formula, space group, theory, optical birefringence, n
BaYHfN3, No. 15, "HSEsol, of the electrons alone, at long wavelengths", 0.114, 2.534
Ca2Ge7O16, No. 117, "r²SCANh, of the electrons alone, at long wavelengths", 0.002, 1.781